Zn2TiSnN4 in Pmn21 (gap: HSE06, wavelength: 193, period: 100, width: 30, height: 150) was studied in an index that was given by hand (remark: with an index that was given by hand), where its wire-grid extinction ratio at 193 nm equals 62.9 dB, its wire-grid transmittance at 193 nm equals 28 %, its film's refractive index n at 193 nm equals 2.21 and its film's extinction coefficient k at 193 nm equals 1.18. LiCu3Hf2O6 in C2/m was studied in Meep, on r²SCAN+U with the gap of HSE06, where its wire-grid extinction ratio at 193 nm equals 24.1 dB and its wire-grid transmittance at 193 nm equals 32 %.